- hexagonal Y2BiSe (#194), compare: mixture: RPBE volume in RPBE 28.74 Å³ per atom, formation energy in RPBE -1.261 eV per atom